Compound & Space group & Theory & N(E$_{F}$) [per eV per atom] \\
\hline
Y3BiSb2 & P-3m1 & r2SCAN+rVV10 & 0.11 \\
Al$_{3}$AuY$_{3}$ & No. 12 & DFT-r2SCAN & 0.62 \\
Nb$_{4}$As$_{3}$ & No. 63 & DFT-r2SCAN & 0.50 \\
Al$_{7}$Cu$_{2}$Y$_{3}$ & No. 166 & DFT-r2SCAN & 0.40 \\
Cu$_{3}$La$_{2}$Si$_{3}$ & No. 38 & DFT-r2SCAN & 0.35 \\
Al$_{4}$Ta$_{2}$Y & No. 139 & DFT-r2SCAN & 0.38 \\
Rh$_{3}$HfB & No. 221 & DFT-r2SCAN & 0.022 \\
Pd$_{2}$ErSi$_{2}$ & No. 139 & DFT-r2SCAN & 0.42 \\